DFT results

We ran r2SCAN meta-GGA on Mn2Ni4Zn2C (manganese nickel zinc carbide) (I4/mmm, No. 139) and found that its energy above hull is 83 meV/atom, its cohesive energy is 4.12 eV/atom, its states at Fermi level is 0.20 per eV per atom, its unenhanced Sommerfeld coefficient is 4.14 mJ/(mol K²) and its density is 7.94 g/cm³.
When RhPdAgIn intermetallic (F-43m, No. 216) is calculated with r2SCAN meta-GGA, the energy above hull is 43 meV/atom, the cohesive energy is 4.01 eV/atom, the states at Fermi level is 0.19 per eV per atom, the unenhanced Sommerfeld coefficient is 1.76 mJ/(mol K²) and the density is 11.06 g/cm³.